DFT (PBE) run on Ca3Zr2HfO9 in P-3m1 finished: unit-cell volume (15 atoms) = 212.6 Å³
r2SCAN meta-GGA run on tetragonal SrRu2Sb2 in I4/mmm finished: unit-cell volume = 226.9 Å³, number of atoms in the cell = 10, volume per atom = 22.69 Å³
EAM (force field) run on trigonal AgCu2 in P-3m1 finished: unit-cell volume (3 atoms) = 42.17 Å³
r2SCAN+rVV10 run on cubic PaN2 in Fm-3m finished: unit-cell volume = 158.4 Å³, number of atoms in the cell = 12, volume per atom = 13.20 Å³